r2SCAN run on orthorhombic In2Rh5As in Pbam finished: unit cell volume = 245.0 Å³, number of formula units Z = 2, volume per atom = 15.31 Å³
HSE12 run on tetragonal CdRb2F4 in I4/mmm finished: unit cell volume = 274.3 Å³, number of atoms in the cell = 14
SevenNet-0 (machine-learned potential) run on triclinic ordered CdS0.5Te0.25Se0.25 in P1 finished: unit cell volume = 471.5 Å³, number of atoms in the cell = 16, volume per atom = 29.47 Å³
GFN1-xTB (tight binding) run on Ga2AlPAs2 in I-4m2 finished: unit cell volume = 272.2 Å³, number of atoms in the cell = 12, volume per atom = 22.68 Å³
PBEsol run on NaCaNbBiO6 in F-43m finished: unit cell volume (Z = 4) = 563.3 Å³
WC run on TiNbAl6 in P4/mmm finished: unit cell volume = 125.8 Å³, number of formula units Z = 1
r2SCAN run on hexagonal Be3FeHf2 in P6_3/mmc finished: unit cell volume (12 atoms) = 157.2 Å³
rVV10 run on C2H8CdI2N4Te2 in P21/c finished: unit cell volume = 1355 Å³, number of atoms in the cell = 76
PET-MAD-S 1.6+D3(BJ) (machine-learned potential) run on 3R-WS2 finished: unit cell volume (hexagonal axes) = 160.7 Å³, number of atoms in the cell = 9, volume per atom = 17.86 Å³
r2SCAN run on ZnSnAs2 in R-3m finished: unit cell volume (hexagonal axes, 12 atoms) = 248.4 Å³
r2SCAN run on tetragonal AuCu2Rh in P4/mmm finished: unit cell volume (4 atoms) = 54.68 Å³
r2SCAN run on LiNiAs in Pnma finished: unit cell volume (12 atoms) = 176.6 Å³, volume per atom = 14.72 Å³
PBEsol run on VNi in P4/nmm finished: unit cell volume = 46.57 Å³, number of atoms in the cell = 4
r2SCAN run on trigonal RhNiAl3 in P3m1 finished: unit cell volume (Z = 1) = 72.40 Å³, volume per atom = 14.48 Å³
PBEsol run on orthorhombic Al4TaTi in Amm2 finished: unit cell volume (12 atoms) = 187.6 Å³
LDA run on trigonal Ga2TeS in P-3m1 finished: unit cell volume = 196.9 Å³, number of formula units Z = 2